Crystal, Symmetry, Method, Result
ScOI, Pmmn, rev-vdW-DF2, conventional cell volume 138.1 Å³; number of atoms in the cell 6
BaMgAuGa₂, Imm2, LDA, volume of the unit cell (10 atoms) 224.1 Å³
ordered Ge₀.₂₅Si₀.₇₅C, Cm, GFN1-xTB (tight binding), cell volume V 184.0 Å³; number of atoms in the cell 16; volume per atom 11.50 Å³
SrScO₂, C2/c, r2SCAN, volume of the unit cell (96 atoms) 1783 Å³; volume per atom 18.57 Å³
BaCuSF, P4/nmm, BLYP, volume of the conventional unit cell 164.9 Å³; number of formula units Z 2
C₂₆H₁₀F₄S₄, P2₁/c, rVV10, conventional cell volume 986.5 Å³; number of formula units Z 2
Y₂TaReN₆, Pc, r2SCAN, unit-cell volume 242.2 Å³; number of formula units Z 2
Tl₃Mn₂USe₆, C2/m, r2SCAN+rVV10, unit cell volume (Z = 2) 620.9 Å³
MAB phase Mo2AlB2, Cmmm, PBEsol, volume of the unit cell 109.4 Å³; number of formula units Z 2; volume per atom 10.94 Å³
HgO, F-43m, MS-PBEl, unit cell volume 147.4 Å³; number of formula units Z 4; volume per atom 18.42 Å³
Tl₂SnF₆, P3̄m1, rSCAN, conventional cell volume 149.4 Å³; number of atoms in the cell 9
ScInAl₂N₄, Cmmm, MACE-MPA-0 (machine-learned potential), unit cell volume 168.8 Å³; number of atoms in the cell 16; volume per atom 10.55 Å³